Within r²SCAN, triclinic Cu3Zn2O5 (P-1) is found to have a cell volume (Z = 2) of 226.4 Å³.
Within r²SCAN, rhombohedral NaNbSe3 (R3c) is found to have a cell volume (hexagonal axes, Z = 6) of 749.4 Å³ and a volume per atom of 24.98 Å³.